crystal, symmetry, functional, result
Mg2ZnAl2, C2/c, r²SCAN, ε2 at 3 eV excluding the intraband (Drude) term 9.6; ε2 at 5 eV excluding the intraband (Drude) term 1.8
HfTi5Ga6, Immm, r²SCAN, ε2 at 3 eV excluding the intraband (Drude) term 15; ε2 at 5 eV excluding the intraband (Drude) term 14
Sr2Ga7Ge, P-4m2, r²SCAN, ε2 at 3 eV excluding the intraband (Drude) term 22; ε2 at 5 eV excluding the intraband (Drude) term 5.6
YAgSi, P-62m, r²SCAN, ε2 at 3 eV excluding the intraband (Drude) term 19; ε2 at 5 eV excluding the intraband (Drude) term 7.3
LaPdZn11, C2/m, r²SCAN, ε2 at 0.5 eV excluding the intraband (Drude) term 114; ε2 at 0.75 eV excluding the intraband (Drude) term 64; ε2 at 1 eV excluding the intraband (Drude) term 46; ε2 at 1.25 eV excluding the intraband (Drude) term 37; ε2 at 1.5 eV excluding the intraband (Drude) term 29; ε2 at 2 eV excluding the intraband (Drude) term 26
Y10Sn3As3, P-62m, r²SCAN, ε2 at 0.5 eV excluding the intraband (Drude) term 44; ε2 at 0.75 eV excluding the intraband (Drude) term 25; ε2 at 1 eV excluding the intraband (Drude) term 16; ε2 at 1.25 eV excluding the intraband (Drude) term 10; ε2 at 1.5 eV excluding the intraband (Drude) term 15; ε2 at 2 eV excluding the intraband (Drude) term 15
Ba3Pd3Zn8, Immm, r²SCAN, ε2 at 0.5 eV excluding the intraband (Drude) term 80; ε2 at 0.75 eV excluding the intraband (Drude) term 49; ε2 at 1 eV excluding the intraband (Drude) term 31; ε2 at 1.25 eV excluding the intraband (Drude) term 20; ε2 at 1.5 eV excluding the intraband (Drude) term 20; ε2 at 2 eV excluding the intraband (Drude) term 11
CaAgSn2, Cmcm, r²SCAN, ε2 at 3 eV excluding the intraband (Drude) term 17; ε2 at 5 eV excluding the intraband (Drude) term 4.9
InNb4S8, P63/mmc, r²SCAN, ε2 at 3 eV excluding the intraband (Drude) term 11; ε2 at 5 eV excluding the intraband (Drude) term 12
Na2PdBr5, Cmcm, r²SCAN+rVV10, ε2 at 0.5 eV excluding the intraband (Drude) term 0.02; ε2 at 0.75 eV excluding the intraband (Drude) term 0.23; ε2 at 1 eV excluding the intraband (Drude) term 0.66; ε2 at 1.25 eV excluding the intraband (Drude) term 1.2; ε2 at 1.5 eV excluding the intraband (Drude) term 1.6; ε2 at 2 eV excluding the intraband (Drude) term 4.7
LaCo2Zn, R-3m, r²SCAN, ε2 at 0.5 eV excluding the intraband (Drude) term 72; ε2 at 0.75 eV excluding the intraband (Drude) term 34; ε2 at 1 eV excluding the intraband (Drude) term 33; ε2 at 1.25 eV excluding the intraband (Drude) term 32; ε2 at 1.5 eV excluding the intraband (Drude) term 33; ε2 at 2 eV excluding the intraband (Drude) term 18
BaPd5As2, Immm, r²SCAN, ε2 at 0.5 eV excluding the intraband (Drude) term 71; ε2 at 0.75 eV excluding the intraband (Drude) term 29; ε2 at 1 eV excluding the intraband (Drude) term 19; ε2 at 1.25 eV excluding the intraband (Drude) term 14; ε2 at 1.5 eV excluding the intraband (Drude) term 13; ε2 at 2 eV excluding the intraband (Drude) term 13
LaPd5, Cmmm, r²SCAN, ε2 at 3 eV excluding the intraband (Drude) term 16; ε2 at 5 eV excluding the intraband (Drude) term 10
Ag2In2Bi, P4/mbm, r²SCAN, ε2 at 0.5 eV excluding the intraband (Drude) term 113; ε2 at 0.75 eV excluding the intraband (Drude) term 104; ε2 at 1 eV excluding the intraband (Drude) term 69; ε2 at 1.25 eV excluding the intraband (Drude) term 48; ε2 at 1.5 eV excluding the intraband (Drude) term 41; ε2 at 2 eV excluding the intraband (Drude) term 24
W8Mo, I4/mmm, r²SCAN, ε2 at 0.5 eV excluding the intraband (Drude) term 18; ε2 at 0.75 eV excluding the intraband (Drude) term 26; ε2 at 1 eV excluding the intraband (Drude) term 20; ε2 at 1.25 eV excluding the intraband (Drude) term 17; ε2 at 1.5 eV excluding the intraband (Drude) term 19; ε2 at 2 eV excluding the intraband (Drude) term 26
YScMg6, P4/mmm, r²SCAN, ε2 at 3 eV excluding the intraband (Drude) term 12; ε2 at 5 eV excluding the intraband (Drude) term 3.9